{"formula": "Sc₃Zr₃Al₂", "sg": "Pmmm, no. 47", "xc": "DFT-r2SCAN", "maximum ρλ over the transport axes [×10⁻¹⁶ Ω m²]": 31.6}
{"formula": "Mg₂SrS₃", "sg": "P-3m1, no. 164", "xc": "DD-RSH-CAM", "calculated direct band gap [eV]": 4.362}
{"formula": "CoNi₂", "sg": "P-3m1, no. 164", "case": "(0001) surface plane, 18.0 Å slab", "xc": "DFT-r2SCAN", "remark": "doubtful: it includes the strain energy of another functional's geometry", "surface energy σ [J m-2]": 1.94}
{"formula": "CaNiIr₂Al₄", "sg": "R-3m, no. 166", "xc": "DFT-r2SCAN", "mean Bader basin volume V_Bader of Ca [Å³]": 14.9, "mean Bader basin volume V_Bader of Ni [Å³]": 14.4, "mean Bader basin volume V_Bader of Ir [Å³]": 34.7, "mean Bader basin volume V_Bader of Al [Å³]": 8.6}
{"formula": "Lu on amorphous SiO2", "xc": "DFT-r2SCAN", "remark": "a learned potential made the glass", "Φm,eff [eV]": 3.29, "work function of the separated electrode [eV]": 2.98, "unrelaxed Wad [J m-2]": 3.99}
{"formula": "Rb₂PtHg", "sg": "P-3m1, no. 164", "xc": "DFT-HSE06", "calculated band gap Eg [eV]": 0.00}
{"formula": "ZrVNi₂Si₄", "sg": "P4mm, no. 99", "xc": "DFT-r2SCAN", "crystal density [g/cc]": 5.617, "average nearest-neighbor distance ⟨dNN⟩ [angstrom]": 2.432, "lattice constant a [angstrom]": 3.560, "unit-cell parameter c [angstrom]": 8.676, "average V-site bond length (12 nearest neighbors) [angstrom]": 2.651}
{"formula": "Pb₂SeS", "sg": "R-3m, no. 166", "xc": "r2SCAN+rVV10 shifted to the HSE06 gap", "refractive index at 589 nm (E ⊥ c)": 4.97, "refractive index n in the crystallographic c direction at λ = 589 nm": 4.92}
{"formula": "ZrO2", "sg": "Pca21", "case": "Cl on O's site, site 4a at 0.13 0.43 0.36", "xc": "r2SCAN with HSE06 band edges", "remark": "further charges may be stable", "(1+/0) level relative to the valence band maximum [eV]": 4.75, "(1+/0) level's depth below the conduction band minimum [eV]": 0.75}
{"formula": "MoMnInC", "sg": "P-3m1", "xc": "DFT-r2SCAN", "interband contribution to ε2 at 3 eV": 19, "interband contribution to ε2 at 5 eV": 14}
{"formula": "Mg₃CH₃Br₅", "sg": "P31m, no. 157", "xc": "r2SCAN+rVV10", "formation energy per atom [eV/atom]": -1.11}
{"formula": "Rb₃LiGe₉", "sg": "P4, no. 75", "xc": "DFT-HSE06", "calculated band gap Eg [eV]": 1.52}
{"formula": "MnOF", "sg": "C2/m, no. 12", "xc": "r2SCAN+U", "ratio of bulk to shear moduli (K/G)": 2.21, "speed of longitudinal sound waves [km s⁻¹]": 6.72, "transverse speed of sound [km s⁻¹]": 3.57, "average sound velocity [km s⁻¹]": 3.99, "Debye temperature [K]": 531, "minimum lattice thermal conductivity κ_min [W/m-K]": 1.5}
{"formula": "PdAgZnIn", "sg": "F-43m, no. 216", "xc": "mBEEF", "calculated band gap Eg [eV]": 0.00}
{"formula": "Ba2Bi2O2Se3", "sg": "C2/m", "xc": "DFT (LDA)", "electron effective mass [m0]": 0.33}
{"formula": "Tl₂CuI₃", "sg": "Pnnm, no. 58", "xc": "DFT-HSE06", "calculated smallest direct band-gap energy Eg,dir [eV]": 2.50, "calculated Eg^SOC [eV]": 2.14, "calculated direct band gap with SOC [eV]": 2.14}